First-principles data

HSE06 + spin-orbit coupling predicts that positive charge carriers (holes) in cesium tetrachloroplatinate (Cs2PtCl4) (P4/mmm, No. 123) (remark: The holes are so heavy that they may hop rather than move in bands, which the calculation assumes) has a Seebeck coefficient S at T = 600 K and doping concentration 1e+18 cm⁻³ of 758 uV/K, a Seebeck coefficient S at T = 600 K and doping concentration 1e+19 cm⁻³ of 560 uV/K, a Seebeck coefficient S at T = 600 K and doping concentration 1e+20 cm⁻³ of 362 uV/K and a Seebeck coefficient S at T = 600 K and doping concentration 1e+21 cm⁻³ of 173 uV/K.

HSE06 + spin-orbit coupling predicts that positive charge carriers (holes) in MgSiAsP (Cc, No. 9) has a Seebeck coefficient S at T = 600 K and doping concentration 1e+18 cm⁻³ of 600 uV/K, a Seebeck coefficient S at T = 600 K and doping concentration 1e+19 cm⁻³ of 408 uV/K, a Seebeck coefficient S at T = 600 K and doping concentration 1e+20 cm⁻³ of 251 uV/K and a Seebeck coefficient S at T = 600 K and doping concentration 1e+21 cm⁻³ of 132 uV/K.

r2SCAN + spin-orbit coupling predicts that CB electrons in La2B4O9 (P-1, No. 2) (remark: The electrons are so heavy that they may hop rather than move in bands, which the calculation assumes) has a Seebeck coefficient S at T = 600 K and doping concentration 1e+18 cm⁻³ of -821 uV/K, a Seebeck coefficient S at T = 600 K and doping concentration 1e+19 cm⁻³ of -623 uV/K, a Seebeck coefficient S at T = 600 K and doping concentration 1e+20 cm⁻³ of -424 uV/K and a Seebeck coefficient S at T = 600 K and doping concentration 1e+21 cm⁻³ of -223 uV/K.

HSE06 + spin-orbit coupling gives CB electrons in strontium orthostannate (Sr2SnO4) (Cmce, No. 64) a Seebeck coefficient S at T = 600 K and doping concentration 1e+18 cm⁻³ of -461 uV/K, a Seebeck coefficient S at T = 600 K and doping concentration 1e+19 cm⁻³ of -266 uV/K and a Seebeck coefficient S at T = 600 K and doping concentration 1e+20 cm⁻³ of -102 uV/K.

HSE06 + spin-orbit coupling predicts that CB electrons in RbC4N5 (P21/c, No. 14) (remark: The electrons are so heavy that they may hop rather than move in bands, which the calculation assumes) has a Seebeck coefficient S at T = 600 K and doping concentration 1e+18 cm⁻³ of -734 uV/K, a Seebeck coefficient S at T = 600 K and doping concentration 1e+19 cm⁻³ of -535 uV/K, a Seebeck coefficient S at T = 600 K and doping concentration 1e+20 cm⁻³ of -336 uV/K and a Seebeck coefficient S at T = 600 K and doping concentration 1e+21 cm⁻³ of -131 uV/K.

r2SCAN + spin-orbit coupling predicts that CB electrons in SrInAlTe4 (P4/nbm, No. 125) (remark: The undoped crystal's own electrons and holes change the coefficient by 10 μV/K or more up to 10¹⁸ per cm³ at 900 K, and the second set's often at heavier doping and lower temperature too. Those values hang on the gap, and on giving electrons and holes the same relaxation time. r2SCAN usually makes a gap too narrow. HSE06 gives these bands a gap of 1.27 eV) has a Seebeck coefficient S at T = 600 K and doping concentration 1e+18 cm⁻³ of -426 uV/K, a Seebeck coefficient S at T = 600 K and doping concentration 1e+19 cm⁻³ of -237 uV/K and a Seebeck coefficient S at T = 600 K and doping concentration 1e+20 cm⁻³ of -105 uV/K.

HSE06 + spin-orbit coupling gives CB electrons in MgBe2N2 (P-3m1, No. 164) a Seebeck coefficient S at T = 600 K and doping concentration 1e+18 cm⁻³ of -650 uV/K, a Seebeck coefficient S at T = 600 K and doping concentration 1e+19 cm⁻³ of -452 uV/K, a Seebeck coefficient S at T = 600 K and doping concentration 1e+20 cm⁻³ of -256 uV/K and a Seebeck coefficient S at T = 600 K and doping concentration 1e+21 cm⁻³ of -85 uV/K.

r2SCAN + spin-orbit coupling gives holes in Ba2YInSe5 (Cmc21) a Seebeck coefficient S at T = 600 K and doping concentration 1e+18 cm⁻³ of 608 uV/K, a Seebeck coefficient S at T = 600 K and doping concentration 1e+19 cm⁻³ of 411 uV/K, a Seebeck coefficient S at T = 600 K and doping concentration 1e+20 cm⁻³ of 226 uV/K and a Seebeck coefficient S at T = 600 K and doping concentration 1e+21 cm⁻³ of 81 uV/K.

HSE06 + spin-orbit coupling gives CB electrons in CdI2-type nickel dioxide a Seebeck coefficient S at T = 600 K and doping concentration 1e+18 cm⁻³ of -728 uV/K, a Seebeck coefficient S at T = 600 K and doping concentration 1e+19 cm⁻³ of -530 uV/K, a Seebeck coefficient S at T = 600 K and doping concentration 1e+20 cm⁻³ of -334 uV/K and a Seebeck coefficient S at T = 600 K and doping concentration 1e+21 cm⁻³ of -155 uV/K.

HSE06 + spin-orbit coupling predicts that CB electrons in Ca3SiN3F (C2/c, No. 15) has a Seebeck coefficient S at T = 600 K and doping concentration 1e+18 cm⁻³ of -488 uV/K, a Seebeck coefficient S at T = 600 K and doping concentration 1e+19 cm⁻³ of -293 uV/K and a Seebeck coefficient S at T = 600 K and doping concentration 1e+20 cm⁻³ of -119 uV/K.

r2SCAN + spin-orbit coupling predicts that positive charge carriers (holes) in B4 magnesium selenide has a Seebeck coefficient S at T = 600 K and doping concentration 1e+18 cm⁻³ of 680 uV/K, a Seebeck coefficient S at T = 600 K and doping concentration 1e+19 cm⁻³ of 482 uV/K, a Seebeck coefficient S at T = 600 K and doping concentration 1e+20 cm⁻³ of 290 uV/K and a Seebeck coefficient S at T = 600 K and doping concentration 1e+21 cm⁻³ of 128 uV/K.

r2SCAN + spin-orbit coupling gives electrons in CaSn5Se6 (C2/m) (remark: The undoped crystal's own electrons and holes change the coefficient by 10 μV/K or more up to 10¹⁹ per cm³ at 600 K and up to 10¹⁹ at 900 K, and the second set's often at heavier doping and lower temperature too. Those values hang on the gap, and on giving electrons and holes the same relaxation time. r2SCAN usually makes a gap too narrow. HSE06 gives these bands a gap of 0.35 eV) a Seebeck coefficient S at T = 600 K and doping concentration 1e+18 cm⁻³ of -116 uV/K, a Seebeck coefficient S at T = 600 K and doping concentration 1e+19 cm⁻³ of -285 uV/K, a Seebeck coefficient S at T = 600 K and doping concentration 1e+20 cm⁻³ of -154 uV/K and a Seebeck coefficient S at T = 600 K and doping concentration 1e+21 cm⁻³ of -53 uV/K.

HSE06 + spin-orbit coupling predicts that holes in Ba3YRhO6 (R-3c) (remark: The holes are so heavy that they may hop rather than move in bands, which the calculation assumes) has a Seebeck coefficient S at T = 600 K and doping concentration 1e+18 cm⁻³ of 806 uV/K, a Seebeck coefficient S at T = 600 K and doping concentration 1e+19 cm⁻³ of 608 uV/K, a Seebeck coefficient S at T = 600 K and doping concentration 1e+20 cm⁻³ of 410 uV/K and a Seebeck coefficient S at T = 600 K and doping concentration 1e+21 cm⁻³ of 214 uV/K.

HSE06 + spin-orbit coupling predicts that positive charge carriers (holes) in La4TiO4Se4 (C2/m, No. 12) has a Seebeck coefficient S at T = 600 K and doping concentration 1e+18 cm⁻³ of 701 uV/K, a Seebeck coefficient S at T = 600 K and doping concentration 1e+19 cm⁻³ of 503 uV/K, a Seebeck coefficient S at T = 600 K and doping concentration 1e+20 cm⁻³ of 306 uV/K and a Seebeck coefficient S at T = 600 K and doping concentration 1e+21 cm⁻³ of 116 uV/K.

r2SCAN + spin-orbit coupling gives electrons in LaMgB3O7 (Cmme) a Seebeck coefficient S at T = 600 K and doping concentration 1e+18 cm⁻³ of -767 uV/K, a Seebeck coefficient S at T = 600 K and doping concentration 1e+19 cm⁻³ of -569 uV/K, a Seebeck coefficient S at T = 600 K and doping concentration 1e+20 cm⁻³ of -370 uV/K and a Seebeck coefficient S at T = 600 K and doping concentration 1e+21 cm⁻³ of -169 uV/K.

r2SCAN + spin-orbit coupling gives positive charge carriers (holes) in lanthanum aluminum germanide (LaAlGe) (I41md, No. 109) (remark: The undoped crystal's own electrons and holes change the coefficient by 10 μV/K or more up to 10²⁰ per cm³ at 300 K, up to 10²¹ at 600 K and up to 10²¹ at 900 K, and the second set's often at heavier doping and lower temperature too. Those values, of which some even have their sign reversed, hang on the overlap, and on giving electrons and holes the same relaxation time. r2SCAN can close a real gap. HSE06 gives these bands no gap) a Seebeck coefficient S at T = 600 K and doping concentration 1e+18 cm⁻³ of 1 uV/K, a Seebeck coefficient S at T = 600 K and doping concentration 1e+19 cm⁻³ of 3 uV/K, a Seebeck coefficient S at T = 600 K and doping concentration 1e+20 cm⁻³ of 20 uV/K and a Seebeck coefficient S at T = 600 K and doping concentration 1e+21 cm⁻³ of 65 uV/K.